Computed values

orthorhombic ZrWRe$_{2}$N$_{6}$ (zirconium tungsten rhenium nitride) (space group No. 38), temperature: 300 | HSE06 | κ$_{ph}$ at room temperature along the most thermally conductive direction, from the BTE at the HSE06 level 81.72 W m-1 K-1 | isotropic average of κ$_{l}$ at room temperature in the absence of isotopic disorder (HSE06 Boltzmann transport calculation) 68.27 W m-1 K-1 | fractional four-phonon scattering rate Γ$_{4}$/Γ$_{tot}$ of heat-carrying phonons at room temperature from the HSE06 Boltzmann transport equation (BTE) 1.4 % | phonon mean-free-path at a normalised accumulated thermal conductivity of 0.5 at room temperature (Peierls–Boltzmann equation, HSE06) 138.1 nm | lattice thermal conductivity along the a axis at room temperature from the Boltzmann transport equation with HSE06 25.14 W m-1 K-1 | κ$_{lat}$ along the b axis at room temperature from the phonon Boltzmann equation in HSE06 81.72 W m-1 K-1
monoclinic Mg$_{6}$SeS$_{5}$ (space group No. 12) | HSE06 | κ$_{ph}$ at room temperature along the most thermally conductive direction, from the BTE at the HSE06 level 6.33 W m-1 K-1
Ag2CdGeTe2Se2 (space group C2), temperature: 300 | HSE06 | κ$_{ph}$ at room temperature along the most thermally conductive direction, from the BTE at the HSE06 level 1.01 W m-1 K-1 | isotropic average of κ$_{l}$ at room temperature in the absence of isotopic disorder (HSE06 Boltzmann transport calculation) 0.93 W m-1 K-1 | fractional four-phonon scattering rate Γ$_{4}$/Γ$_{tot}$ of heat-carrying phonons at room temperature from the HSE06 Boltzmann transport equation (BTE) 25.4 % | phonon mean-free-path at a normalised accumulated thermal conductivity of 0.5 at room temperature (Peierls–Boltzmann equation, HSE06) 46.4 nm | lattice thermal conductivity along the a axis at room temperature from the Boltzmann transport equation with HSE06 0.83 W m-1 K-1 | κ$_{lat}$ along the b axis at room temperature from the phonon Boltzmann equation in HSE06 0.96 W m-1 K-1